DFT results

r2SCAN with HSE06 band edges predicts that antisite N on the Ga sublattice (N_Ga) in InGa₂N₃ (No. 36) (Δμ from equilibrium with the host's decomposition products) has a formation energy with Fermi level in mid gap of 6.38 eV. r2SCAN+rVV10 with HSE06 band edges gives a substitutional F impurity at the O site (F_O) in molybdite (MoO₃) (Wyckoff 4c, x = 0.09, y = 0.25, z = 0.52, at equilibrium with the competing phases the host would decompose into) (remark: further charges may be stable) a formation energy with Fermi level in mid gap of -0.35 eV. r2SCAN with HSE06 band edges predicts that a substitutional Tb impurity at the Ca site (Tb_Ca) in Ca₃Ga₂N₄ (No. 15) (Wyckoff site 4e at 0, 0.1, 0.25, growth conditions giving the lowest defect formation energy) has a formation energy with Fermi level in mid gap of 0.83 eV. r2SCAN with HSE06 band edges gives C on N's site in Tb3ONSe2 (C2/m) (in the growth that favours it most) a formation energy with Fermi level in mid gap of 1.91 eV. r2SCAN with HSE06 band edges gives Si on Ga's site in GaAlN2 (I-42d) (in the growth that favours it most) a formation energy with Fermi level in mid gap of -0.40 eV. r2SCAN+rVV10 with HSE06 band edges predicts that a substitutional Cl impurity at the S site (Cl_S) in Ba₃TiS₅ (No. 140) (Wyckoff 4c, x = 0, y = 0, z = 0, in the chemical potential limit that most favors the defect) has a formation energy with Fermi level in mid gap of -0.63 eV. r2SCAN with HSE06 band edges gives antisite Cu on the Ga sublattice (Cu_Ga) in CuGa₃As₂Se₂ (No. 115) (1d position, fractional coordinates 0, 0, 0.5, optimal growth conditions for forming this defect) (remark: further charges may be stable) a formation energy with Fermi level in mid gap of 0.58 eV. r2SCAN with HSE06 band edges gives Sb on Ge's site in Hg2Ge2AsP3 (C2) (in the growth that favours it most) a formation energy with Fermi level in mid gap of 0.83 eV. r2SCAN with HSE06 band edges gives a substitutional P impurity at the N site (P_N) in beta-Si₃N₄ (Wyckoff site 6h, x = 0.33, y = 0.3, z = 0.25, growth conditions giving the lowest defect formation energy) (remark: further charges may be stable) a formation energy with Fermi level in mid gap of 3.09 eV. r2SCAN with HSE06 band edges predicts that Ho on Ag's site in AgZnPO4 (P21/c) (in the growth that favours it most) (remark: further charges may be stable) has a formation energy with Fermi level in mid gap of 3.60 eV. r2SCAN with HSE06 band edges predicts that a substitutional Se impurity at the S site (Se_S) in AgPS (No. 62) (under the most favorable growth conditions for the defect) has a formation energy with Fermi level in mid gap of 0.15 eV. r2SCAN with HSE06 band edges gives a substitutional S impurity at the F site (S_F) in BaZn(BO₃)F (No. 174) (under the most favorable growth conditions for the defect) (remark: further charges may be stable) a formation energy with Fermi level in mid gap of 1.71 eV.